Be16Al2Si2C11 [P-3m1]
functional: r²SCAN
volume of the unit cell: 241.5 Å³
number of formula units Z: 1
volume per atom: 7.790 Å³

CuCsFr₃Br₃ [Amm2]
functional: vdW-DF2
volume of the unit cell: 859.4 Å³
number of formula units Z: 2
volume per atom: 53.71 Å³

Ag₂MgSiS₄ [I4̄2m]
functional: MACE-MPA-0+D3(BJ) (machine-learned potential)
unit cell volume (16 atoms): 342.1 Å³

TiCs₂F₇ [C2/c]
functional: r²SCAN
unit cell volume (Z = 4): 732.0 Å³

RuMoNbC [P6̄m2]
functional: PET-MAD-S 1.6 (machine-learned potential)
unit-cell volume (Z = 2): 106.1 Å³

AsSe2 [C2]
functional: r2SCAN+D4
conventional cell volume (24 atoms): 647.5 Å³

GaAlNSb [Pmm2]
functional: MACE-MPA-0 (machine-learned potential)
remark: doubtful: it relaxed to a cell whose proportions differ from the given one's by over 8%
unit cell volume (Z = 1): 73.98 Å³
volume per atom: 18.50 Å³

MnNi2Al3 [P4/mmm]
functional: MACE-MPA-0 (machine-learned potential)
cell volume V: 74.18 Å³
number of formula units Z: 1

TbSBr [Pmmn]
functional: rVV10
remark: not the ground state
cell volume (6 atoms): 176.9 Å³
volume per atom: 29.49 Å³

Fe₁₄MnCr [Cmmm]
functional: r²SCAN
cell volume V (32 atoms): 380.8 Å³

BiLi₃ [P6₃/mmc]
functional: PBEsol+D3(BJ)
unit-cell volume (Z = 2): 154.4 Å³

ZrSc₂Y₂GdO₁₂ [Cm]
functional: r²SCAN
unit cell volume: 882.0 Å³
number of atoms in the cell: 72

AlAgO₂ [I4̄2d]
functional: HISS
cell volume V: 201.3 Å³
number of atoms in the cell: 16

half-Heusler PbPtHf
functional: PET-OMat-S (machine-learned potential)
unit cell volume (12 atoms): 271.3 Å³

MgCd3Se4 [P-43m]
functional: r²SCAN
cell volume: 225.9 Å³
number of formula units Z: 1

vacancy-ordered double perovskite HfRb₂Cl₆ [Fm3̄m]
functional: r2SCAN+rVV10
unit cell volume: 1008 Å³
number of formula units Z: 4